TlCrOsO$_6$ (P312, no. 149) / r²SCAN / ΔE$_{hull}$: 94 meV per atom / cohesive energy of the solid: 4.78 eV per atom / DOS at the Fermi level: 0.33 per eV per atom / γ$_{band}$: 6.93 mJ/(mol K²) / theoretical density: 8.40 g/cm³ / formation energy with SOC: -1.353 eV per atom
Ti$_4$Co$_7$Si$_6$ (Im$\bar{3}$m, no. 229) / r²SCAN / ΔE$_{hull}$: 20 meV per atom / cohesive energy of the solid: 5.35 eV per atom / DOS at the Fermi level: 0.59 per eV per atom / γ$_{band}$: 23.6 mJ/(mol K²) / theoretical density: 6.25 g/cm³
Ta5Mo4 (I4/mmm) / PBEsol+DMFT / Sommerfeld constant: 14.994 mJ/(mol K²)
Y3AlO6 (R-3) / r²SCAN / C$_V$,m at 50 K: 19 J/(mol K) / C$_V$,m at 100 K: 67 J/(mol K) / C$_V$,m at 200 K: 150 J/(mol K) / C$_V$,m at 298 K: 193 J/(mol K) / C$_V$,m at 600 K: 233 J/(mol K) / C$_V$,m at 1000 K: 243 J/(mol K)
HfNiIrGa (F$\bar{4}$3m, no. 216) / r²SCAN / ΔE$_{hull}$: 56 meV per atom / cohesive energy of the solid: 5.94 eV per atom / DOS at the Fermi level: 0.16 per eV per atom / γ$_{band}$: 1.48 mJ/(mol K²) / theoretical density: 13.93 g/cm³ / formation energy with SOC: -0.688 eV per atom
Sc$_{12}$Cu$_6$In (Im$\bar{3}$, no. 204) / r²SCAN / ΔE$_{hull}$: 31 meV per atom / cohesive energy of the solid: 4.13 eV per atom / DOS at the Fermi level: 0.45 per eV per atom / γ$_{band}$: 20.1 mJ/(mol K²) / theoretical density: 4.49 g/cm³
Nb$_5$Ir (Cmmm, no. 65) / r²SCAN / ΔE$_{hull}$: 27 meV per atom / cohesive energy of the solid: 6.85 eV per atom / DOS at the Fermi level: 0.53 per eV per atom / γ$_{band}$: 7.56 mJ/(mol K²) / theoretical density: 10.57 g/cm³ / formation energy with SOC: -0.305 eV per atom
InMo$_4$O$_6$ (P4/mbm, no. 127) / r²SCAN / ΔE$_{hull}$: 0.0 meV per atom / cohesive energy of the solid: 5.55 eV per atom / DOS at the Fermi level: 0.36 per eV per atom / γ$_{band}$: 9.2 mJ/(mol K²) / theoretical density: 7.35 g/cm³
amorphous Fe86P14 / r²SCAN (remark: a learned potential made the glass; some cells are partly ordered) / vibrational entropy (300 K): 3.49 k_B per atom / vibrational zero-point energy: 38.8 meV per atom
Ti3Nb2Zn3 (Immm) / r²SCAN / ΔE$_{hull}$: 60 meV per atom / cohesive energy of the solid: 4.05 eV per atom / DOS at the Fermi level: 0.70 per eV per atom / γ$_{band}$: 13.20 mJ/(mol K²) / theoretical density: 6.75 g/cm³
Ca$_2$ZnAsN (P2$_1$/m, no. 11) / r²SCAN / C$_V$,m at 50 K: 27.0 J/(mol K) / C$_V$,m at 100 K: 66.0 J/(mol K) / C$_V$,m at 200 K: 100.0 J/(mol K) / C$_V$,m at 298 K: 111.5 J/(mol K) / C$_V$,m at 600 K: 121.0 J/(mol K) / C$_V$,m at 1000 K: 123.5 J/(mol K)
non-crystalline Fe$_{82.6}$B$_{13.3}$Si$_{3.1}$Cu$_1$ / r²SCAN (remark: a learned potential made the glass) / vibrational entropy (300 K): 3.09 k_B per atom / vibrational zero-point energy: 45.7 meV per atom